Simulation summary

r²SCAN with the coupling to phonons predicts that Ho4NiGa12 in Im-3m has an electronic specific heat coefficient γ calculated with r2SCAN of 9.07 mJ/(mol K²).
r²SCAN with the coupling to phonons predicts that Nb7BaO9 in P4/mmm has an electronic specific heat coefficient γ calculated with r2SCAN of 10.58 mJ/(mol K²).